Q: What does r²SCAN give for Pu2O2S in P-3m1?
A: The ΔE_hull is 0.0 meV per atom, the cohesive energy is 6.15 eV atom⁻¹, the theoretical density is 10.18 g/cm^3 and the heat of formation with spin-orbit effects included is -3.088 eV atom⁻¹.
When Pu2O2S (P-3m1) is measured, the density is 9.95 g/cm³ (X-ray).